DFT results

We ran r2SCAN+rVV10 on rhombohedral LaBiFe2O6 (#146) and found that its net moment is 0.00 μB per formula unit.

We ran DFT-r2SCAN on orthorhombic Ba2MgSn2 (#63) and found that its total magnetic moment is 0.00 μB per formula unit.

We ran DFT-r2SCAN on tetragonal Cr2GaGe (#129) (remark: the magnetic order is undecided) and found that its total spin moment is 2.69 μB per formula unit.

When trigonal Mn2W7 (#164) is calculated with DFT-PBEsol (remark: another spin order may be lower), the magnetic moment per formula unit is 2.15 μB.

When tetragonal ZrMnNiSi2 (#119) is calculated with DFT-r2SCAN, the net magnetic moment is 0.00 μB per formula unit.

We ran HISS on NiPd4In (Cmmm) (remark: doubtful: it relaxed to a cell whose proportions differ from the given one's by over 8%; another spin order may be lower) and found that its total spin moment is 1.01 μB per formula unit.

We ran DFT-HSE06 on Sr3CaGa8(SeO3)16 (P1) and found that its magnetic moment per formula unit is 0.00 μB.

When IrNi2Cu (Cmcm) is calculated with DFT-PBE (remark: doubtful; another spin order may be lower), the magnetic moment is 0.60 μB per formula unit.

When Ni3Sc12N12H2 (Immm) is calculated with DFT-r2SCAN, the magnetic moment is 0.00 μB per formula unit.

When tetragonal Mn5B2As (#140) is calculated with DFT-r2SCAN, the net magnetic moment per formula unit is 11.11 μB.

When orthorhombic SrZrF6 (#31) is calculated with DFT-r2SCAN, the magnetic moment is 0.00 μB/formula unit.

When cubic Rh3Ge (#221) is calculated with DFT-r2SCAN, the total magnetic moment is 0.00 μB per formula unit.

We ran r2SCAN+rVV10 on rhombohedral Sc2NiVO6 (#146) (remark: another spin order may be lower) and found that its magnetic moment per formula unit is 3.0 μB.

When tetragonal Hf5MnFe4 (#123) is calculated with DFT-r2SCAN, the total magnetic moment is 0.00 μB/formula unit.

We ran DFT-PBEsol on orthorhombic HfNiGe (#62) and found that its magnetic moment is 0.00 μB/formula unit.

When B2 CoFe (#221) is calculated with PW91, the total spin moment per formula unit is 4.51 μB.